Calculated properties

crystal & symmetry & theory & remark & result \\
\hline
lithium magnesium zinc phosphide Li₂MgZnP₂ & P4̄m2 & r2SCANh & - & unit cell volume 100.0 Å³; number of formula units Z 1 \\
Li₂PtIn intermetallic & F4̄3m & HSE06 & - & cell volume 253.5 Å³; number of formula units Z 4; volume per atom 15.85 Å³ \\
barium tungsten carbide BaWC₂ & P1 & r2SCAN+rVV10 & - & unit cell volume 1203 Å³; number of atoms in the cell 64 \\
BaCdCu2Zn & I-4m2 & PBEsol & doubtful: it relaxed to a cell whose proportions differ from the given one's by over 8% & cell volume (10 atoms) 208.3 Å³ \\
Nb₃Mo₅ intermetallic & Imm2 & HISS & - & conventional cell volume (16 atoms) 258.1 Å³ \\
zinc-blende ZnS & F-43m & LDA & - & volume of the conventional unit cell 151.6 Å³; number of atoms in the cell 8 \\
copper manganese vanadium oxide CuMnVO₄ & Cmcm & r2SCAN+U & - & volume of the conventional unit cell 323.7 Å³; number of formula units Z 4 \\
C₄HN₅ & P2₁/c & r2SCAN+D3(BJ)-ATM & - & unit cell volume (Z = 4) 494.2 Å³; volume per atom 12.36 Å³ \\
pyrite-type PtSb₂ & - & PBEsol & - & unit cell volume 269.5 Å³; number of atoms in the cell 12 \\
NaCl-type LaN & - & r2SCAN & - & cell volume 149.4 Å³; number of atoms in the cell 8 \\
vanadium tungsten oxide VWO₄ & I4̄m2 & vdW-DF-C09 & - & cell volume (12 atoms) 122.6 Å³; volume per atom 10.21 Å³ \\
scandium aluminum nitride ScAlN₂ & R3̄m & PBEsol & - & cell volume V (hexagonal axes) 116.8 Å³; number of atoms in the cell 12; volume per atom 9.732 Å³ \\
Hg2SSe & P-4m2 & r2SCAN & doubtful & cell volume V 111.6 Å³; number of formula units Z 1; volume per atom 27.89 Å³ \\
TiP₂TeSe₅ & Cc & r2SCANh & - & cell volume V 1111 Å³; number of formula units Z 4 \\
potassium sulfide KS & Fm3̄m & PET-OMAD-S (machine-learned potential) & - & cell volume V 251.1 Å³; number of atoms in the cell 8 \\
mercury zinc telluride HgZn₃Te₄ & Amm2 & LDA+SOC & - & unit cell volume 454.5 Å³; number of formula units Z 2 \\
CrCo8 & I4/mmm & MEAM (force field) & - & conventional cell volume 199.3 Å³; number of formula units Z 2 \\
rhombohedral Bi₂Te₃ & R3̄m & PBEsol & - & volume of the conventional unit cell (hexagonal axes, 15 atoms) 510.3 Å³ \\
RuCl₂F & Immm & r2SCAN+rVV10 & - & volume of the conventional unit cell 151.4 Å³; number of atoms in the cell 8; volume per atom 18.93 Å³ \\
sodium gold lead telluride NaAuPbTe₂ & P2/c & PBEsol & - & cell volume V 311.6 Å³; number of formula units Z 2 \\
nickel germanide Ni₂Ge & P6₃/mmc & PET-OMat-S (machine-learned potential) & - & unit cell volume (6 atoms) 71.08 Å³ \\
TlNpS₂F & P2₁/m & r2SCAN+rVV10 & - & unit cell volume (Z = 2) 257.7 Å³; volume per atom 25.77 Å³ \\
HgGa2SiAs4 & I-42m & r2SCAN+rVV10 & - & unit cell volume 369.6 Å³; number of formula units Z 2; volume per atom 23.10 Å³ \\
Ti₅Pt₃ intermetallic & Cmmm & r2SCAN+SOC & - & unit cell volume 251.7 Å³; number of atoms in the cell 16 \\